Computed values

r2SCAN+rVV10 run on Sr6Te3Se2S [C2/m] finished: vib. entropy (50 K) = 71 J/(mol K), vib. entropy (100 K) = 204 J/(mol K), vib. entropy (200 K) = 386 J/(mol K), vib. entropy (298 K) = 500 J/(mol K), vib. entropy (600 K) = 707 J/(mol K), vib. entropy (1000 K) = 859 J/(mol K)
r2SCAN run on KBrF4 [I4/mcm] finished: vib. entropy (50 K) = 25.8 J/(mol K), vib. entropy (100 K) = 69.6 J/(mol K), vib. entropy (200 K) = 140.4 J/(mol K), vib. entropy (298 K) = 190.8 J/(mol K), vib. entropy (600 K) = 288.6 J/(mol K), vib. entropy (1000 K) = 363.6 J/(mol K)
r2SCAN run on BaB4O7 [Pmn21] finished: vib. entropy (50 K) = 6 J/(mol K), vib. entropy (100 K) = 25 J/(mol K), vib. entropy (200 K) = 73 J/(mol K), vib. entropy (298 K) = 125 J/(mol K), vib. entropy (600 K) = 266 J/(mol K), vib. entropy (1000 K) = 400 J/(mol K)
r2SCAN+U run on Co3Sb4O6F6 [R3] finished: vib. entropy (50 K) = 49 J/(mol K), vib. entropy (100 K) = 154 J/(mol K), vib. entropy (200 K) = 346 J/(mol K), vib. entropy (298 K) = 494 J/(mol K), vib. entropy (600 K) = 794 J/(mol K), vib. entropy (1000 K) = 1028 J/(mol K)